When KBaBiO4 in I4mm is calculated with r2SCAN+rVV10, the shear modulus is 43 GPa and the Young's modulus is 111 GPa.
We ran r2SCAN+rVV10 shifted to the HSE06 gap on CaSe2 in C2/c and found that its onset of direct absorption at 10 per μm is 1.73 eV and its efficiency of an ideal solar cell 0.5 μm thick by direct absorption is 26.5 %.
We ran PBEsol on ScMnAsO in P4/nmm (uudd state) and found that its lattice constant a is 3.700 Å, its lattice constant c is 8.146 Å, its density is 5.684 g/cm³ and its mean distance to the nearest neighbour is 2.217 Å.
When the point defect v_Ba (q = 0) in Ba2CaB6O12 in R-3 (Ba-rich) is calculated with r²SCAN, the formation energy is 11.79 eV.
We ran BLYP on Sr2ScLaIr in P4/mmm and found that its lowest optical phonon at the zone centre (negative if imaginary) is 52.48 cm⁻¹.
We ran HSE06 on AuP10 in P-1 and found that its calculated band gap is 1.52 eV.
We ran rVV10 on the point defect Pt_i (q = 0) in PtPd3Se8 in C2/m (36-atom simulation cell, with respect to the elemental phases) and found that its formation energy is 0.43 eV.
When electron transport in BeSiAsP in Cc is calculated with r2SCAN + SOC, the Seebeck coefficient at 600 K (doping 1e+18 per cm³) is -590 μV/K, the Seebeck coefficient at 600 K (doping 1e+19 per cm³) is -392 μV/K, the Seebeck coefficient at 600 K (doping 1e+20 per cm³) is -203 μV/K and the Seebeck coefficient at 600 K (doping 1e+21 per cm³) is -71 μV/K.
When FeCu12In3 in P4/mmm is calculated with MACE-MPA-0 (machine-learned potential) (remark: without LO-TO splitting), the highest zone-center phonon frequency is 221 cm⁻¹.
We ran r2SCAN+rVV10 on Ag2GeTe3 in Cc and found that its calculated least direct gap is 0.23 eV.
We ran optB88-vdW on Hf3V3C5N in P4/mmm and found that its calculated band gap is 0.00 eV.
When SO2 in Cc is calculated with r2SCAN0, the calculated band gap is 5.43 eV.